Compound  Symmetry  Case  Theory  Remark  Result
In₂Se₃  Imm2  p-type transport  r2SCAN + spin-orbit coupling  The undoped crystal's own electrons and holes change the coefficient by 10 μV/K or more up to 10¹⁸ per cm³ at 600 K and up to 10¹⁹ at 900 K, and the second set's often at heavier doping and lower temperature too. Those values, of which some even have their sign reversed, hang on the gap, and on giving electrons and holes the same relaxation time. r2SCAN usually makes a gap too narrow. HSE06 gives these bands a gap of 1.14 eV  thermoelectric power (TEP) at room temperature with doping of 1e+18 per cubic centimetre 576 μV/K; thermoelectric power (TEP) at room temperature with doping of 1e+19 per cubic centimetre 378 μV/K; thermoelectric power (TEP) at room temperature with doping of 1e+20 per cubic centimetre 186 μV/K; thermoelectric power (TEP) at room temperature with doping of 1e+21 per cubic centimetre 36 μV/K
Er₃CuAl₃Si₂  P6̄2m  -  LDA  -  ΔHf -0.69 eV/atom
KMgVCl₆  C2/c  -  r2SCAN+U+rVV10 shifted to the HSE06 gap  -  refractive index at 589 nm at 17° to the c axis 1.72; RI at 589 nm (vibration direction 17° from a) 1.74; real part of the refractive index at 589 nm with the electric field 3° off the b axis 1.74
alpha-CsReO₄  I4₁/amd  -  r2SCAN  -  EFG tensor eigenvalue Vzz for Cs -8.54 ×10²¹ V/m²; electric field gradient asymmetry η at the cesium nucleus 0.00; absolute value of eQV_zz/h at the cesium nucleus 0.709 MHz; highest ν_NQR(Cs) 0.152 MHz; EFG tensor eigenvalue Vzz for Re 1.84 ×10²¹ V/m²; electric field gradient asymmetry η at the rhenium nucleus 0.00
V3O7  Pbca  -  r2SCAN+U  -  site magnetic moment (max.) 0.74 μ_B; saturation magnetization 0.00 T; magnetic energy difference ΔE = E_other − EFM (lowest-energy other order) -5 meV per magnetic atom
ScAuAl  P6̄2m  -  r2SCAN  -  mean Sc Bader volume 11.3 Å^3; mean Au Bader volume 33.5 Å^3; mean Al Bader volume 10.6 Å^3
NiFe2(PO4)2  P21  -  r2SCAN+U  -  Curie-Weiss temperature θCW -34 K
CdSiP₂  I4̄2d  -  r2SCAN  -  isotropic modulus of rigidity 42.9 GPa; effective isotropic Young modulus Y 110 GPa; elastic stiffness coefficient c11 128 GPa; elastic stiffness coefficient c12 59.0 GPa; elastic stiffness coefficient c13 67.1 GPa; elastic stiffness coefficient c33 111 GPa
Ba₂SbO₂SBr  P2₁/m  -  r2SCAN+rVV10  -  electron effective mass for density of states calculations 1.4 m0; effective density of states in the conduction band at room temperature 4.4e+19 cm⁻³; E_CB2 − E_CB1 0.79 eV; valence-band hole effective mass 2.5 m0; effective hole mass for density of states calculations 4.9 m0; valence-band effective DOS at room temperature 2.7e+20 cm⁻³
CH2CoO3  R-3  -  r2SCAN+U+rVV10  -  avg. spin mag. moment per Co (own + induced) 3 μ_B
PtSnSe  P213  -  r2SCAN  -  ΔE_hull 7 meV per atom; cohesive energy 4.46 eV/atom; volumetric mass density 10.34 g cm⁻³; formation energy per atom including spin-orbit coupling -0.614 eV/atom
VMoPd4  P4/mmm  -  r2SCAN  -  ΔHf -0.18 eV/atom
LuScZnIn  I4/mmm  (110) in-plane biaxial strain of -3%  r2SCAN  -  wavenumber of the lowest-lying optical phonon at the Brillouin zone centre (negative if imaginary) 64.02 cm^-1
Rb₄SiS₄  P4₂/nmc  -  r2SCAN+rVV10  -  ΔE_hull 20 meV per atom; cohesive energy 3.63 eV/atom; volumetric mass density 2.97 g cm⁻³
NbB  I41/amd  -  r2SCAN  -  compression modulus 274 GPa
Hf₂ZrPt₄Sb₄  I4̄2m  H interstitial defect (Hᵢ)  r2SCAN with HSE06 band edges  -  (+1/-1) thermodynamic transition level above the valence band edge 0.98 eV; (+1/-1) thermodynamic transition level below the conduction band edge 0.48 eV
Cs₂NdHoO₄  P3̄m1  -  r2SCAN shifted to the HSE06 gap  -  long-wavelength refractive index 1.93; high-frequency dielectric constant 3.72; 589 nm refractive index 1.97; long-wavelength birefringence 0.053; birefringence at 589 nm 0.053; V-number 35
(001) Ag₂MgSnSe₄ surface  I4̄  outermost layer a half-occupied layer of AgMg, subsurface 2 Se, from the bulk band edges  r2SCAN+rVV10  -  surface electron affinity (EA) 5.42 eV
Sc₃NiAl₂  P4/mmm  -  r2SCAN  -  Sc 3d contribution to N(EF) in states per eV per Sc atom 0.46; Ni 3d contribution to N(EF) in states per eV per Ni atom 0.51; Al 3p contribution to N(EF) in states per eV per Al atom 0.21
Pu₃Br₇F  Cm  -  r2SCAN+rVV10  -  EFG tensor eigenvalue Vzz for F -2.98 ×10²¹ V/m²; electric field gradient asymmetry η at the fluorine nucleus 0.01
CaNiAuSi₂  I4̄m2  -  HSE12s  -  calculated energy gap 0.00 eV
vacancy-ordered double perovskite K₂SnCl₆  Fm3̄m  -  r2SCAN+rVV10  -  electron effective mass for density of states calculations 0.46 m0; effective density of states in the conduction band at room temperature 7.7e+18 cm⁻³; E_CB2 − E_CB1 3.28 eV; valence-band hole effective mass 1.9 m0; effective hole mass for density of states calculations 7.3 m0; valence-band effective DOS at room temperature 5e+20 cm⁻³
CaIn15Sn4  P4/mmm  -  r2SCAN  -  compression modulus 40 GPa
amorphous Hf92Ta8 oxide  -  -  r2SCAN with HSE06's shift  a learned potential made the glass  calculated Tauc optical gap 5.074 eV; n (λ = 633 nm) 2.118
gamma-Sr₂GeSe₄  -  -  r2SCAN+rVV10 and r2SCAN  -  piezoelectric stress coefficient e33 maximized over crystal orientation 0.59 C m⁻²; max. longitudinal piezo coefficient d 18.4 pC/N; largest shear component of the piezoelectric strain tensor 37.3 pC/N; absolute value of the hydrostatic piezoelectric charge coefficient 1.5 pC/N; max. longitudinal piezo voltage constant g 157 mV m/N; maximum thickness-mode electromechanical coupling coefficient k_t² 5.7 %
B2 CoSi  -  -0.5% [001] uniaxial strain  r2SCAN  -  average volume per atom 10.5 Å^3/atom
Na₂CuMgF₆  P2₁/c  -  r2SCAN  -  ΔE_hull 20 meV per atom; cohesive energy 4.20 eV/atom; volumetric mass density 3.65 g cm⁻³
TmOI  P4/nmm  I vacancy  DD-RSH-CAM  4f levels left out  (+1/0) thermodynamic transition level above the valence band edge 3.86 eV; (+1/0) thermodynamic transition level below the conduction band edge 1.11 eV; (0/-1) thermodynamic transition level above the valence band edge 4.44 eV; (0/-1) thermodynamic transition level below the conduction band edge 0.54 eV
Mo₆GaSi  Pm3̄  -  r2SCAN  metallic, and in good metals electrons carry most of the heat  electron thermal conductivity ke at room temperature (WF law) 40 W m-1 K-1; B/G 1.86; longitudinal speed of sound 6.80 km/s; transverse speed of sound 3.81 km/s; mean sound velocity vm 4.24 km/s; θ_Debye 514 K; minimum phonon thermal conductivity 1.3 W m-1 K-1
Fr₃NaMn₂Cl₈  P3̄m1  -  r2SCAN+U+rVV10  -  EFG tensor eigenvalue Vzz for Na -0.35 ×10²¹ V/m²; electric field gradient asymmetry η at the sodium nucleus 0.00; absolute value of eQV_zz/h at the sodium nucleus 0.891 MHz; highest ν_NQR(Na) 0.446 MHz; EFG tensor eigenvalue Vzz for Mn -3.36 ×10²¹ V/m²; electric field gradient asymmetry η at the manganese nucleus 0.00
IAtCl₂  P1̄  at p = 1 GPa  r2SCAN+D4  -  calculated min. direct gap 0.884 eV
Sr₂Ag₃AuGa₄  P4̄m2  -  r2SCAN  -  ΔHf -0.39 eV/atom